First-principles data

At the r2SCAN+U level, Mo1 O6 Sc3 [R-3] (remark: without scattering by spins) shows a lattice thermal conductivity along the a axis at 300 K from the Boltzmann transport equation with r2SCAN+U of 12.33 W/mK, a κ_lat,b (300 K, BTE, r²SCAN+U) of 12.33 W/mK, a c-axis lattice thermal conductivity at 300 K from the Boltzmann transport equation with r2SCAN+U of 12.95 W/mK, a lattice thermal conductivity along the most conductive direction at 300 K (BTE, r2SCAN+U) of 12.95 W/mK and a directionally averaged isotopically pure lattice thermal conductivity κ_lat at 300 K from the Boltzmann transport equation with r²SCAN+U of 12.69 W/mK.
According to r2SCAN+U, Ga2 Mn1 O4 [Imma] (remark: without scattering by spins) has a lattice thermal conductivity along the a axis at 300 K from the Boltzmann transport equation with r2SCAN+U of 15.63 W/mK, a κ_lat,b (300 K, BTE, r²SCAN+U) of 16.42 W/mK, a c-axis lattice thermal conductivity at 300 K from the Boltzmann transport equation with r2SCAN+U of 17.73 W/mK, a lattice thermal conductivity along the most conductive direction at 300 K (BTE, r2SCAN+U) of 17.73 W/mK and a directionally averaged isotopically pure lattice thermal conductivity κ_lat at 300 K from the Boltzmann transport equation with r²SCAN+U of 16.67 W/mK.